First-principles data

At the r2SCAN+rVV10 level, Hf5AuBi2 (Pnma) shows a theoretical density of 14.22 g/cm^3, a decomposition energy ΔEd (compound minus competing phases) of 52 meV atom⁻¹, an E_coh per atom of 5.59 eV/atom and an electronic DOS g(EF) of 0.63 per eV per atom.
At the r²SCAN level, triclinic Zn4TeSSe2 (P1) shows a theoretical density of 5.162 g/cm^3, an average nearest-neighbor distance of 2.420 Å, a unit cell dimension a of 7.748 Å, a b lattice parameter of 7.749 Å and a lattice parameter c of 8.064 Å.
At the r2SCAN+rVV10 level, amorphous (HfO2)0.58(MgO)0.42 (remark: a learned potential made the glass) shows a mass per unit volume of 7.50 g/cm^3.
According to r2SCAN+rVV10, tetragonal ordered InAs0.5P0.5 (P-4m2) has a theoretical density of 5.20 g/cm^3, a decomposition energy ΔEd (compound minus competing phases) of 5 meV atom⁻¹ and an E_coh per atom of 3.33 eV/atom.
At the r²SCAN level, monoclinic MoAsP (C2/m) shows a theoretical density of 7.007 g/cm^3, an average nearest-neighbor distance of 2.486 Å, a unit cell dimension a of 8.777 Å, a b lattice parameter of 3.252 Å, a lattice parameter c of 7.597 Å and a lattice angle β of the conventional cell of 118.1 deg.
At the r²SCAN level, tetragonal Y7Pd2Zn (P4/mbm) shows a theoretical density of 5.56 g/cm^3.
According to r²SCAN, tetragonal Y2FeIr3P4 (P-4m2) has a theoretical density of 9.71 g/cm^3.
At the r²SCAN level, tetragonal Ir8Pd3Hg3CdGa3Al6 (P4mm) shows a theoretical density of 13.13 g/cm^3, a decomposition energy ΔEd (compound minus competing phases) of 31 meV atom⁻¹, an E_coh per atom of 4.92 eV/atom and an electronic DOS g(EF) of 0.19 per eV per atom.
At the r2SCAN+rVV10 level, hexagonal PtRe2Se2Te4 (P-6m2) shows a theoretical density of 8.952 g/cm^3, an average nearest-neighbor distance of 2.649 Å, a unit cell dimension a of 3.624 Å, a lattice parameter c of 20.15 Å and a mean distance between the rhenium site and the 6 closest atoms of 2.697 Å.
At the r²SCAN level, hexagonal ZnMoN2 (P6_3mc) shows a theoretical density of 7.51 g/cm^3, a decomposition energy ΔEd (compound minus competing phases) of 16 meV atom⁻¹ and an E_coh per atom of 4.58 eV/atom.
At the r2SCAN+rVV10 level, trigonal Ra2Ba4Au3Sb3 (P-3m1) shows a theoretical density of 7.66 g/cm^3, a decomposition energy ΔEd (compound minus competing phases) of 15 meV atom⁻¹ and an E_coh per atom of 3.74 eV/atom.
At the HSE06+D3 level, rhombohedral Zn2SnGeS6 (R3) shows a theoretical density of 4.204 g/cm^3, an average nearest-neighbor distance of 2.314 Å, a unit cell dimension a of 6.228 Å, a lattice parameter c of 18.15 Å, an average bond length from Ge to its 6 closest atoms of 2.403 Å and an average bond length from Sn to its 6 closest atoms of 2.536 Å.